DFT results

Mn2Ge (I4/mmm)
functional: r2SCAN meta-GGA
magnetisation: 0.72 T
spin polarisation at Fermi level: -5 %

MnPd6Sn (P4/mmm)
functional: r2SCAN meta-GGA
magnetisation: 0.44 T
spin polarisation at Fermi level: -7 %

CaLa2VO6 (R-3)
functional: r2SCAN+U
magnetisation: 0.088 T

Fe-langasite Sr3Fe3SbSi2O14
functional: r2SCAN+U
magnetisation: 0.19 T

Na2CeSnBr8 (P2/m)
functional: r2SCAN+rVV10
magnetisation: 0.024 T
spin polarisation at Fermi level: 59 %

Fe2IrPt8 (C2/m)
functional: r2SCAN meta-GGA
magnetisation: 0.66 T
spin polarisation at Fermi level: -1 %

NiPt4 (I4/m)
functional: r2SCAN meta-GGA
magnetisation: 0.40 T
spin polarisation at Fermi level: -43 %

Ba4ScRe2O12 (R-3m)
functional: r2SCAN meta-GGA
magnetisation: 0.044 T
spin polarisation at Fermi level: 94 %

Fe5Co3 (C2/m)
functional: r2SCAN meta-GGA
magnetisation: 2.47 T
spin polarisation at Fermi level: -27 %

Pu3F8 (Pm-3m)
functional: r2SCAN meta-GGA
magnetisation: 0.99 T
spin polarisation at Fermi level: 100 %

W3O7(PO4) (P212121)
functional: r2SCAN+U
magnetisation: 0.048 T
spin polarisation at Fermi level: 23 %

LaCo9Si4 (I4/mcm)
functional: r2SCAN meta-GGA
magnetisation: 0.68 T
spin polarisation at Fermi level: 45 %

Ni2Pt (Pnma)
functional: r2SCAN meta-GGA
magnetisation: 0.65 T
spin polarisation at Fermi level: -79 %

Cr5Se6S2 (P-3m1)
functional: r2SCAN meta-GGA
magnetisation: 0.37 T
spin polarisation at Fermi level: 74 %

VMoTeSe3 (P3m1)
functional: r2SCAN+rVV10
magnetisation: 0.090 T
spin polarisation at Fermi level: 64 %

Bi2Cr3O8 (P63mc)
functional: r2SCAN+U
magnetisation: 0.52 T
spin polarisation at Fermi level: 100 %

Gd2Co7B3 (P6/mmm)
functional: r2SCAN meta-GGA
magnetisation: 0.12 T
measured: saturation moment per atom = 0.875 μB

Sr3Ca3Ru4O14 (P1)
functional: r2SCAN meta-GGA
magnetisation: 0.31 T
spin polarisation at Fermi level: -100 %

Ba6IrPt2Au (R3)
functional: r2SCAN meta-GGA
magnetisation: 0.012 T
spin polarisation at Fermi level: -33 %

PuSF (P4/nmm)
functional: r2SCAN meta-GGA
magnetisation: 1.10 T
spin polarisation at Fermi level: 100 %

Rb2PaSnTe4 (P2/m)
functional: r2SCAN+rVV10
magnetisation: 0.038 T

SrMnCoP2 (I-4m2)
functional: r2SCAN meta-GGA
magnetisation: 0.25 T
spin polarisation at Fermi level: 52 %

SrMg3Pd (Pm-3m)
functional: r2SCAN meta-GGA
magnetisation: 0.032 T
spin polarisation at Fermi level: 31 %

Ti7P4 (C2/m)
functional: r2SCAN meta-GGA
magnetisation: 0.028 T
spin polarisation at Fermi level: 9 %